First-principles data

Compound; Symmetry; System; Method; Result
tetragonal BTO; -; Lu-for-Ti substitution; the study of a defect (r2SCAN, against HSE06's band edges, with one trapped carrier's self-interaction removed); "formation energy of the defect with the Fermi level at mid-gap, under growth conditions that favour it 0.06 eV; formation energy of the defect on its preferred site (Fermi level at midgap, most favourable chemical potentials) 0.06 eV"
barium hexagallate; P6_3mc, no. 186; Na interstitial; the study of a defect (r2SCAN, against HSE06's band edges); "formation energy of the defect with the Fermi level at mid-gap, under growth conditions that favour it 0.97 eV; sodium interstitial defect formation energy relative to the pure element, with the Fermi level at midgap -0.38 eV"
PdF2-type magnesium fluoride; -; Tl-for-Mg substitution; the study of a defect (r2SCAN, against HSE06's band edges); formation energy of the defect with the Fermi level at mid-gap, under growth conditions that favour it 1.68 eV
HgZn2Se3; Cc; Bi on Se's site; the study of a defect (r2SCAN+rVV10, against HSE06's band edges); "formation energy of the defect with the Fermi level at mid-gap, under growth conditions that favour it 2.50 eV; formation energy of the defect on its preferred site (Fermi level at midgap, most favourable chemical potentials) 2.50 eV"
BaGa(BO3)F2; P6_3/m, no. 176; Cs-for-Ba substitution; the study of a defect (r2SCAN, against HSE06's band edges, with one trapped carrier's self-interaction removed); formation energy of the defect with the Fermi level at mid-gap, under growth conditions that favour it 0.10 eV
Cu2HgGeTe2Se2; C2; interstitial H; the study of a defect (r2SCAN+rVV10, against HSE06's band edges); formation energy of the defect with the Fermi level at mid-gap, under growth conditions that favour it 1.51 eV
Cu2HgGeSe2S2; C2, no. 5; O interstitial; the study of a defect (r2SCAN, against HSE06's band edges); formation energy of the defect with the Fermi level at mid-gap, under growth conditions that favour it 2.74 eV
Ag2CdSiSe2S2; C2, no. 5; Na-for-Cd substitution; the study of a defect (r2SCAN, against HSE06's band edges); formation energy of the defect with the Fermi level at mid-gap, under growth conditions that favour it 0.28 eV
AlSiCN; P3m1; interstitial Na; the study of a defect (r2SCAN, against HSE06's band edges); "formation energy of the defect with the Fermi level at mid-gap, under growth conditions that favour it 4.99 eV; midgap interstitial formation energy E_form relative to the elemental phase 4.99 eV"
3C-SiC; F-43m; interstitial Na; the study of a defect (r2SCAN, against HSE06's band edges); "formation energy of the defect with the Fermi level at mid-gap, under growth conditions that favour it 6.31 eV; midgap interstitial formation energy E_form relative to the elemental phase 6.31 eV"
Hg3SeS2; Cc, no. 9; F interstitial; the study of a defect (r2SCAN+rVV10, against HSE06's band edges); "formation energy of the defect with the Fermi level at mid-gap, under growth conditions that favour it 0.96 eV; midgap interstitial formation energy E_form relative to the elemental phase -1.55 eV"
Cu2CdSiS4; Pc, no. 7; P-for-S substitution; the study of a defect (r2SCAN, against HSE06's band edges); formation energy of the defect with the Fermi level at mid-gap, under growth conditions that favour it 0.73 eV
indium monosulfide; Pnnm, no. 58; Be-for-In substitution; the study of a defect (r2SCAN, against HSE06's band edges); formation energy of the defect with the Fermi level at mid-gap, under growth conditions that favour it 1.65 eV
X2 phase YSO; -; Sb-for-Si substitution; the study of a defect (r2SCAN, against HSE06's band edges); formation energy of the defect with the Fermi level at mid-gap, under growth conditions that favour it 2.50 eV
beta-Ga2O3; C2/m; interstitial Cl; the study of a defect (r2SCAN, against HSE06's band edges); "formation energy of the defect with the Fermi level at mid-gap, under growth conditions that favour it 5.20 eV; midgap interstitial formation energy E_form relative to the elemental phase 4.00 eV"
AgMg2InSe4; Cm, no. 8; Li interstitial; the study of a defect (r2SCAN+rVV10, against HSE06's band edges); "formation energy of the defect with the Fermi level at mid-gap, under growth conditions that favour it 0.63 eV; midgap interstitial formation energy E_form relative to the elemental phase -1.48 eV"
AlS; R3m; interstitial Cl; the study of a defect (r2SCAN+rVV10, against HSE06's band edges); "formation energy of the defect with the Fermi level at mid-gap, under growth conditions that favour it 0.82 eV; midgap interstitial formation energy E_form relative to the elemental phase -1.65 eV"
Ba4HfO6; R-3c; Mn on Hf's site; the study of a defect (r2SCAN, against HSE06's band edges); formation energy of the defect with the Fermi level at mid-gap, under growth conditions that favour it 0.05 eV
Ag2HgSiTe2Se2; C2, no. 5; As-for-Te substitution; the study of a defect (r2SCAN+rVV10, against HSE06's band edges); formation energy of the defect with the Fermi level at mid-gap, under growth conditions that favour it 0.47 eV
Sr2C3; C2/m, no. 12; N-for-C substitution; the study of a defect (r2SCAN+rVV10, against HSE06's band edges); formation energy of the defect with the Fermi level at mid-gap, under growth conditions that favour it -0.07 eV
Bi4(TeO3)4ICl3; P1, no. 1; Sb-for-Te substitution; the study of a defect (r2SCAN+rVV10, against HSE06's band edges); formation energy of the defect with the Fermi level at mid-gap, under growth conditions that favour it 1.00 eV
Mg3Te2Se; Cc, no. 9; Li interstitial; the study of a defect (r2SCAN+rVV10, against HSE06's band edges); "formation energy of the defect with the Fermi level at mid-gap, under growth conditions that favour it -0.18 eV; midgap interstitial formation energy E_form relative to the elemental phase -0.91 eV"
Sc2MoO6; P4_2/mnm, no. 136; Ne interstitial; the study of a defect (r2SCAN, against HSE06's band edges); "formation energy of the defect with the Fermi level at mid-gap, under growth conditions that favour it 2.28 eV; midgap interstitial formation energy E_form relative to the elemental phase 2.28 eV"
Cu3Hg3Be3Al2BTe12; I-4, no. 82; H interstitial; the study of a defect (r2SCAN, against HSE06's band edges); formation energy of the defect with the Fermi level at mid-gap, under growth conditions that favour it 0.32 eV